compound & system & theory & zero phonon line (hole capture at charge -2) [eV] & relaxation energy (hole capture at charge -2) [eV] & mean phonon energy (hole capture at charge -2) [meV] & lower bound on the Huang Rhys factor (hole capture at charge -2) & classical barrier to nonradiative capture (hole capture at charge -2) [eV] & emission peak if radiative (hole capture at charge -2) [eV] \\
\hline
wurtzite AlN & Au incorporated on the Al sublattice (Au_Al) & DD-RSH-CAM & 3.34 & 0.63 & 71 & 8.8 & 2.91 & 2.71 \\